{"compound": "Sc2CrVO6", "space_group": "R3", "method": "r²SCAN+U", "mean Bader atomic volume of scandium [Å3]": 8.5, "mean Bader atomic volume of chromium [Å3]": 7.8, "mean Bader atomic volume of vanadium [Å3]": 7.9, "mean Bader atomic volume of oxygen [Å3]": 12.4}